First-principles data

| Compound | Symmetry | System | Theory | Result |
|---|---|---|---|---|
| Cd2BeO3 | Cmc21 | (310) surface | r2SCAN | surface ionization energy 5.59 eV |
| Al$_4$Cu$_2$Hf$_3$ | C2/m | - | r2SCAN | average Bader charge of Hf 1.18 e; average Bader charge of Cu -1.76 e; average Bader charge of Al -0.01 e |
| In$_4$Rh$_2$Ru | I4/mmm | - | r2SCAN | interband imaginary permittivity ε″ at 3 eV 7.3; interband imaginary permittivity ε″ at 5 eV 8.2 |
| Cu$_4$MgPd$_{15}$ | P4/mmm | - | r2SCAN | average Bader charge of Mg 1.62 e; average Bader charge of Pd -0.19 e; average Bader charge of Cu 0.31 e |
| SrMgSi | Pnma | - | HSE06 + spin-orbit coupling | undoped Seebeck coefficient at 300 K -137 uV/K; undoped Seebeck coefficient at 600 K -107 uV/K; undoped Seebeck coefficient at 900 K -71 uV/K |
| As$_3$PPd$_4$Sr$_2$ | P$\bar{4}$m2 | - | r2SCAN | bulk elastic modulus 97 GPa |
| Ir$_2$MgY$_2$ | Immm | - | r2SCAN | Ir–Ir nearest-neighbor distance 2.63 Å; Mg–Ir nearest-neighbor distance 2.69 Å; Y–Ir nearest-neighbor distance 2.95 Å |
| alpha-YSF | P4/nmm | - | PBEsol | strong-absorption edge at α = 10 × 10⁴ cm⁻¹ 3.619 eV; reflectance R at λ = 589 nm 21.67 %; n(589 nm) 2.737; extinction coefficient at 589 nm 0.104; n(193 nm) 1.932; extinction coefficient at 193 nm 2.379 |
| C32H34N4O6 | P-1 | - | r2SCAN+rVV10 | N 2p orbital occupancy per atom 3.4; occupied N 2p band centre relative to the VBM -4.20 eV |
| BS$_4$SrY | P2$_1$/m | (110) surface, outermost layer B, subsurface a half-occupied layer of S and 2 S, from the bulk band edges | HSE06 | surface electron affinity (EA) 3.58 eV |
| Cd$_5$Pb$_2$S$_6$Se | R3m | - | LDA | conduction-band effective mass 1.00 m0 |
| Ca4LaO(BO3)3 | Cm | Mg on La's site | r2SCAN with HSE06 band edges | ZPL position for electron capture by a center of charge 0 4.60 eV; relaxation energy for electron capture in charge state 0 1.44 eV; average vibrational quantum for electron capture by a centre of charge 0 78 meV; lower limit on the Huang–Rhys factor for electron capture by a center of charge 0 18.5; classical electron capture barrier for charge state 0 1.72 eV; photoluminescence peak energy for radiative recombination of a conduction-band electron with the defect in charge state 0 3.15 eV |